Simulation summary

crystal & space group & case & theory & remark & result \\
\hline
Ruddlesden-Popper Ba2SnO4 & I4/mmm & +1.5% uniaxial strain along [100] & DFT-r2SCAN & - & energy difference ΔE with respect to the unstrained lattice 1.656 meV/atom; stress along the uniaxial loading direction (positive for tension) 2.342 GPa \\
Ca2Ta2O7 & Fd-3m & +1% biaxial strain in the (001) plane & PET-OMAD-S (machine-learned potential) & - & energy difference ΔE with respect to the unstrained lattice 2.287 meV/atom; average in-plane stress (σ$_{xx}$ + σ$_{yy}$)/2 (tensile > 0) 2.829 GPa \\
Ba$_{2}$O$_{6}$PbSn & C2/m, monoclinic & under uniaxial strain of +2% in the [100] direction, other dimensions fixed & PBEsol+D3(BJ) & - & energy difference ΔE with respect to the unstrained lattice 4.011 meV/atom; stress along the uniaxial loading direction (positive for tension) 4.150 GPa \\
NiAs-type MgSe & P63/mmc & +1.5% biaxial strain in the (0001) plane & MS0 & - & energy difference ΔE with respect to the unstrained lattice 4.212 meV/atom; average in-plane stress (σ$_{xx}$ + σ$_{yy}$)/2 (tensile > 0) 2.230 GPa \\
IrPt4 & I4/m & +2% uniaxial strain along [110], other dimensions held & MACE-MPA-0 (machine-learned potential) & - & energy difference ΔE with respect to the unstrained lattice 6.413 meV/atom; stress along the uniaxial loading direction (positive for tension) 6.414 GPa \\
RhSn$_{2}$ & I4/mcm, tetragonal & ε$_{biax}$ = -1% in the (001) plane & DFT-PBEsol & doubtful & energy difference ΔE with respect to the unstrained lattice 2.949 meV/atom \\
3R-molybdenum diselenide & R3m, rhombohedral & uniaxial strain ∥ [11$\bar{2}$0]: -1% & rVV10 & - & energy difference ΔE with respect to the unstrained lattice 1.001 meV/atom; stress along the uniaxial loading direction (positive for tension) -1.522 GPa \\
In2Ti2O7 & C2/m & +2% biaxial strain in the (001) plane & DFT-PBEsol & - & energy difference ΔE with respect to the unstrained lattice 6.397 meV/atom; average in-plane stress (σ$_{xx}$ + σ$_{yy}$)/2 (tensile > 0) 3.856 GPa \\
zinc-blende Si$_{0.5}$Ge$_{0.5}$ & - & ε$_{biax}$ = +2% in the (110) plane & GFN1-xTB (tight binding) & - & energy difference ΔE with respect to the unstrained lattice 8.272 meV/atom; average in-plane stress (σ$_{xx}$ + σ$_{yy}$)/2 (tensile > 0) 2.807 GPa \\
CuZn$_{7}$ & Fmmm, orthorhombic & (010) plane strained biaxially by -4.5%, remaining dimensions unchanged & SevenNet-l3i5 (machine-learned potential) & - & energy difference ΔE with respect to the unstrained lattice 36.80 meV/atom; average in-plane stress (σ$_{xx}$ + σ$_{yy}$)/2 (tensile > 0) -10.09 GPa \\
Bi$_{2}$GeO$_{5}$ & Cmc2$_{1}$, orthorhombic & ε$_{biax}$ = +3% in the (001) plane & r²SCAN+rVV10 & - & energy difference ΔE with respect to the unstrained lattice 14.90 meV/atom; average in-plane stress (σ$_{xx}$ + σ$_{yy}$)/2 (tensile > 0) 5.194 GPa \\
AuBa$_{2}$Sb & Fm$\bar{3}$m, cubic & ε$_{biax}$ = +4.5% in the (001) plane & DFT-r2SCAN & - & energy difference ΔE with respect to the unstrained lattice 32.12 meV/atom; average in-plane stress (σ$_{xx}$ + σ$_{yy}$)/2 (tensile > 0) 3.183 GPa \\
La$_{2}$O$_{4}$SeTeY$_{2}$ & Amm2, orthorhombic & (001) plane strained biaxially by +2%, remaining dimensions unchanged & DFT-r2SCAN & - & energy difference ΔE with respect to the unstrained lattice 10.36 meV/atom; average in-plane stress (σ$_{xx}$ + σ$_{yy}$)/2 (tensile > 0) 3.959 GPa \\
FeAl & Pm-3m & +0.8% biaxial strain in the (111) plane & SevenNet-l3i5 (machine-learned potential) & - & energy difference ΔE with respect to the unstrained lattice 1.989 meV/atom; average in-plane stress (σ$_{xx}$ + σ$_{yy}$)/2 (tensile > 0) 3.334 GPa \\
ordered Mg$_{0.25}$Hg$_{0.75}$S$_{0.5}$Te$_{0.5}$ & Pm, monoclinic & (001) plane strained biaxially by +1.6%, remaining dimensions unchanged & DFT-PBEsol & - & energy difference ΔE with respect to the unstrained lattice 4.574 meV/atom; average in-plane stress (σ$_{xx}$ + σ$_{yy}$)/2 (tensile > 0) 1.516 GPa \\
O$_{10}$Sr$_{4}$Zr$_{3}$ & I4/mmm, tetragonal & uniaxial strain ∥ [100]: +3% & rigid-ion Morse (force field) & - & energy difference ΔE with respect to the unstrained lattice 12.33 meV/atom; stress along the uniaxial loading direction (positive for tension) 8.308 GPa \\
InS$_{2}$Ta & P$\bar{6}$m2, hexagonal & uniaxial strain ∥ [0001]: +2.4% & PET-OMAD-S (machine-learned potential) & - & energy difference ΔE with respect to the unstrained lattice 4.302 meV/atom; stress along the uniaxial loading direction (positive for tension) 2.600 GPa \\